formula & symmetry & theory & result \\
\hline
C$_{12}$H$_{16}$CdN$_{2}$S$_{8}$ & C2/m & r2SCAN+D3(BJ)-ATM & cell volume V 1068 Å³; number of formula units Z 2; volume per atom 13.69 Å³ \\
CuInSn2 & P-3m1 & WC & unit-cell volume 94.03 Å³; number of formula units Z 1; volume per atom 23.51 Å³ \\
LiY$_{2}$Cu$_{2}$ & P4/mbm & r2SCAN+rVV10 & unit-cell volume 210.7 Å³; number of atoms in the cell 10 \\
Sc$_{2}$Ge$_{2}$TeF$_{13}$ & P$\bar{1}$ & r2SCAN+rVV10 & conventional cell volume 547.2 Å³; number of formula units Z 2 \\
Bi$_{4}$As$_{4}$Se$_{8}$TeS$_{3}$ & Pm & PET-MAD-S 1.6+D3(BJ) (machine-learned potential) & cell volume V 530.9 Å³; number of formula units Z 1 \\
Co$_{2}$InSe$_{2}$ & I4/mmm & DFT-r2SCAN & volume of the unit cell 204.0 Å³; number of formula units Z 2 \\
Nb$_{6}$CoPt & Pm$\bar{3}$ & DFT-PBEsol & cell volume 130.9 Å³; number of formula units Z 1; volume per atom 16.36 Å³ \\
TlNaAg$_{2}$Se$_{2}$ & P$\bar{3}$m1 & WC & unit cell volume (Z = 1) 141.5 Å³; volume per atom 23.59 Å³ \\